{"compound": "cubic Sc2Ru6BC", "space_group": "Fm-3m", "method": "r2SCAN meta-GGA", "energy above hull [meV/atom]": 80, "cohesive energy [eV/atom]": 6.28, "states at Fermi level [per eV per atom]": 0.90, "unenhanced Sommerfeld coefficient [mJ/(mol K²)]": 21.3, "density [g/cm³]": 8.80}
{"compound": "Sc3Pd7", "space_group": "C2/m", "method": "r2SCAN meta-GGA", "energy above hull [meV/atom]": 0.0, "cohesive energy [eV/atom]": 4.98, "states at Fermi level [per eV per atom]": 0.35, "unenhanced Sommerfeld coefficient [mJ/(mol K²)]": 8.2, "density [g/cm³]": 9.10}
{"compound": "Yb3Pd2Ga9", "space_group": "Immm", "method": "r2SCAN meta-GGA", "energy above hull [meV/atom]": 0.0, "cohesive energy [eV/atom]": 3.51, "states at Fermi level [per eV per atom]": 0.56, "unenhanced Sommerfeld coefficient [mJ/(mol K²)]": 18.5, "density [g/cm³]": 9.00, "formation energy with spin-orbit coupling [eV/atom]": -0.670}
{"compound": "tetragonal Y3HfIr4", "space_group": "P4/mmm", "method": "r2SCAN meta-GGA", "energy above hull [meV/atom]": 3, "cohesive energy [eV/atom]": 6.81, "states at Fermi level [per eV per atom]": 0.39, "unenhanced Sommerfeld coefficient [mJ/(mol K²)]": 7.36, "density [g/cm³]": 13.05, "formation energy with spin-orbit coupling [eV/atom]": -0.889}
{"compound": "SrZr3N4", "space_group": "R-3m", "method": "r2SCAN meta-GGA", "energy above hull [meV/atom]": 8, "cohesive energy [eV/atom]": 6.51, "states at Fermi level [per eV per atom]": 0.21, "unenhanced Sommerfeld coefficient [mJ/(mol K²)]": 4.00, "density [g/cm³]": 6.55}
{"compound": "orthorhombic Ti4Fe2As3", "space_group": "Amm2", "method": "r2SCAN meta-GGA", "energy above hull [meV/atom]": 47, "cohesive energy [eV/atom]": 4.83, "states at Fermi level [per eV per atom]": 0.43, "unenhanced Sommerfeld coefficient [mJ/(mol K²)]": 9.09, "density [g/cm³]": 6.65}
{"compound": "Cu6CoGeS8", "space_group": "F-43m", "method": "r2SCAN meta-GGA", "energy above hull [meV/atom]": 22, "cohesive energy [eV/atom]": 3.86, "states at Fermi level [per eV per atom]": 0.59, "unenhanced Sommerfeld coefficient [mJ/(mol K²)]": 22.2, "density [g/cm³]": 4.54}
{"compound": "Sr2Au7Ga12", "space_group": "P-3", "method": "r2SCAN meta-GGA", "energy above hull [meV/atom]": 45, "cohesive energy [eV/atom]": 3.30, "states at Fermi level [per eV per atom]": 0.33, "unenhanced Sommerfeld coefficient [mJ/(mol K²)]": 16.6, "density [g/cm³]": 9.67, "formation energy with spin-orbit coupling [eV/atom]": -0.390}
{"compound": "orthorhombic Sc2CuAl", "space_group": "Amm2", "method": "r2SCAN meta-GGA", "energy above hull [meV/atom]": 74, "cohesive energy [eV/atom]": 4.20, "states at Fermi level [per eV per atom]": 0.72, "unenhanced Sommerfeld coefficient [mJ/(mol K²)]": 6.76, "density [g/cm³]": 3.94}
{"compound": "tetragonal BaRh2P4", "space_group": "I4/mmm", "method": "r2SCAN meta-GGA", "energy above hull [meV/atom]": 52, "cohesive energy [eV/atom]": 4.66, "states at Fermi level [per eV per atom]": 0.45, "unenhanced Sommerfeld coefficient [mJ/(mol K²)]": 7.42, "density [g/cm³]": 5.85}
{"compound": "monoclinic Ta3Mo", "space_group": "P2_1/m", "method": "r2SCAN meta-GGA", "energy above hull [meV/atom]": 10, "cohesive energy [eV/atom]": 7.49, "states at Fermi level [per eV per atom]": 0.86, "unenhanced Sommerfeld coefficient [mJ/(mol K²)]": 8.12, "density [g/cm³]": 15.28, "formation energy with spin-orbit coupling [eV/atom]": -0.120}
{"compound": "monoclinic ThRhH4", "space_group": "P2_1/m", "method": "r2SCAN meta-GGA", "energy above hull [meV/atom]": 0.0, "cohesive energy [eV/atom]": 3.97, "states at Fermi level [per eV per atom]": 0.20, "unenhanced Sommerfeld coefficient [mJ/(mol K²)]": 2.76, "density [g/cm³]": 9.26, "formation energy with spin-orbit coupling [eV/atom]": -0.517}
{"compound": "Y6PdGe2", "space_group": "P-62m", "method": "r2SCAN meta-GGA", "energy above hull [meV/atom]": 68, "cohesive energy [eV/atom]": 4.76, "states at Fermi level [per eV per atom]": 0.67, "unenhanced Sommerfeld coefficient [mJ/(mol K²)]": 14.13, "density [g/cm³]": 5.60}
{"compound": "tetragonal TiGaAl2", "space_group": "P4/mmm", "method": "r2SCAN meta-GGA", "energy above hull [meV/atom]": 48, "cohesive energy [eV/atom]": 4.07, "states at Fermi level [per eV per atom]": 0.56, "unenhanced Sommerfeld coefficient [mJ/(mol K²)]": 5.32, "density [g/cm³]": 4.66}
{"compound": "trigonal Sc9Mg3O2", "space_group": "P-3m1", "method": "r2SCAN meta-GGA", "energy above hull [meV/atom]": 36, "cohesive energy [eV/atom]": 4.28, "states at Fermi level [per eV per atom]": 0.83, "unenhanced Sommerfeld coefficient [mJ/(mol K²)]": 27.3, "density [g/cm³]": 3.04}
{"compound": "orthorhombic La2MnRu2", "space_group": "Immm", "method": "r2SCAN meta-GGA", "energy above hull [meV/atom]": 52, "cohesive energy [eV/atom]": 4.92, "states at Fermi level [per eV per atom]": 0.56, "unenhanced Sommerfeld coefficient [mJ/(mol K²)]": 6.65, "density [g/cm³]": 8.16}
{"compound": "ZrIn2", "space_group": "I41/amd", "method": "r2SCAN meta-GGA", "energy above hull [meV/atom]": 0.0, "cohesive energy [eV/atom]": 3.90, "states at Fermi level [per eV per atom]": 0.32, "unenhanced Sommerfeld coefficient [mJ/(mol K²)]": 2.22, "density [g/cm³]": 8.02}
{"compound": "monoclinic Ti3CS3", "space_group": "P2_1/m", "method": "r2SCAN meta-GGA", "energy above hull [meV/atom]": 50, "cohesive energy [eV/atom]": 5.80, "states at Fermi level [per eV per atom]": 0.27, "unenhanced Sommerfeld coefficient [mJ/(mol K²)]": 4.48, "density [g/cm³]": 3.92}
{"compound": "monoclinic ZnNi2O3(O2)", "space_group": "C2/m", "method": "r2SCAN meta-GGA", "energy above hull [meV/atom]": 140, "cohesive energy [eV/atom]": 4.10, "states at Fermi level [per eV per atom]": 0.12, "unenhanced Sommerfeld coefficient [mJ/(mol K²)]": 2.24, "density [g/cm³]": 5.14}
{"compound": "Zr6NbAl5", "space_group": "P2/m", "method": "r2SCAN meta-GGA", "energy above hull [meV/atom]": 89, "cohesive energy [eV/atom]": 5.28, "states at Fermi level [per eV per atom]": 0.69, "unenhanced Sommerfeld coefficient [mJ/(mol K²)]": 19.6, "density [g/cm³]": 5.51}
{"compound": "Chevrel-phase PrMo6S8", "method": "r2SCAN meta-GGA", "energy above hull [meV/atom]": 0.0, "states at Fermi level [per eV per atom]": 0.40, "unenhanced Sommerfeld coefficient [mJ/(mol K²)]": 14.2, "density [g/cm³]": 5.77}
{"compound": "La3Mg3Pt2In", "space_group": "P-62m", "method": "r2SCAN meta-GGA", "energy above hull [meV/atom]": 52, "cohesive energy [eV/atom]": 4.18, "states at Fermi level [per eV per atom]": 0.54, "unenhanced Sommerfeld coefficient [mJ/(mol K²)]": 11.52, "density [g/cm³]": 7.40, "formation energy with spin-orbit coupling [eV/atom]": -0.759}
{"compound": "monoclinic Mg2ScNb3N6", "space_group": "C2/m", "method": "r2SCAN meta-GGA", "energy above hull [meV/atom]": 95, "cohesive energy [eV/atom]": 6.03, "states at Fermi level [per eV per atom]": 0.36, "unenhanced Sommerfeld coefficient [mJ/(mol K²)]": 10.1, "density [g/cm³]": 5.97}
{"compound": "hexagonal TiSb", "space_group": "P6_3/mmc", "method": "r2SCAN meta-GGA", "energy above hull [meV/atom]": 57, "cohesive energy [eV/atom]": 4.12, "states at Fermi level [per eV per atom]": 0.49, "unenhanced Sommerfeld coefficient [mJ/(mol K²)]": 2.32, "density [g/cm³]": 6.45, "formation energy with spin-orbit coupling [eV/atom]": -0.510}